DFT results

monoclinic Y3LaN4 [P2/c] by r²SCAN + spin-orbit coupling → valence spin splitting 0.00 meV, valence spin splitting coefficient α 0.00 eV Å, conduction spin splitting 0.00 meV, conduction spin splitting coefficient α 0.00 eV Å
monoclinic Ba4GeI4 [C2/m] by r²SCAN+rVV10 → formation energy -1.64 eV/atom